- non-crystalline N₂₂Ni₆₀Si₉W₉: DFT-r2SCAN (remark: a learned potential made the glass) constant-volume specific heat (harmonic approximation, 100 K) 0.199 kJ/(kg K), constant-volume specific heat (harmonic approximation, 150 K) 0.271 kJ/(kg K), constant-volume specific heat (harmonic approximation, 200 K) 0.316 kJ/(kg K), constant-volume specific heat (harmonic approximation, 250 K) 0.347 kJ/(kg K), constant-volume specific heat (harmonic approximation, 300 K) 0.367 kJ/(kg K), constant-volume specific heat (harmonic approximation, 400 K) 0.392 kJ/(kg K)
- non-crystalline Ta₀.₈Al₀.₁₂Nb₀.₀₈O₂.₃₈: r²SCAN+rVV10 (remark: a learned potential made the glass) constant-volume specific heat (harmonic approximation, 100 K) 0.134 kJ/(kg K), constant-volume specific heat (harmonic approximation, 150 K) 0.198 kJ/(kg K), constant-volume specific heat (harmonic approximation, 200 K) 0.249 kJ/(kg K), constant-volume specific heat (harmonic approximation, 250 K) 0.287 kJ/(kg K), constant-volume specific heat (harmonic approximation, 300 K) 0.317 kJ/(kg K), constant-volume specific heat (harmonic approximation, 400 K) 0.356 kJ/(kg K)